First-principles data

Q: What does r2SCAN give for monoclinic CaMnSi2O6 (C2/c, No. 15)?
A: The magnetic moment is 0.00 μB/formula unit.

Q: What does PBE give for FeAgGe4 (I4/mcm)?
A: The net moment per formula unit is 0.00 μB.

Task: estimate the r2SCAN result for tetragonal HfNiSi2 (P4/nmm, No. 129).
Answer: total spin moment 0.00 μB/formula unit

Q: What does r2SCAN give for monoclinic Co2Cu5Ni5 (C2/m, No. 12) (remark: another spin order may be lower)?
A: The total magnetic moment is 6.51 μB per formula unit.

Q: What does r2SCAN give for trigonal Cs2TlI3 (P-3m1, No. 164)?
A: The total spin moment is 0.00 μB/formula unit.

Q: What does r²SCAN+rVV10 give for monoclinic KNaLi2Ge12P12 (Pm, No. 6)?
A: The net magnetic moment is 0.00 μB per formula unit.

Q: What does r2SCAN give for tetragonal Ti17O32 (I-4m2, No. 119) (remark: the magnetic order is undecided)?
A: The total spin moment is 0.04 μB per formula unit.

Task: estimate the r2SCAN result for triclinic CaHf7O15 (P1, No. 1).
Answer: total magnetic moment 0.00 μB/formula unit

Q: What does r²SCAN+rVV10 give for monoclinic CaHAsO4·2H2O (Cc, No. 9)?
A: The total spin moment is 0.00 μB per formula unit.

Q: What does r²SCAN+D4 give for trigonal Y2Cu2O2(OH)SeS (P-3m1, No. 164)?
A: The total magnetic moment is 0.00 μB per formula unit.

Task: estimate the r2SCAN result for orthorhombic EuSi (Cmcm, No. 63).
Answer: net magnetic moment 7.2 μB per formula unit

Q: What does HSE06 give for tetragonal BaPb3Ti4O12 (I4mm, No. 107)?
A: The total magnetic moment is 0.00 μB per formula unit.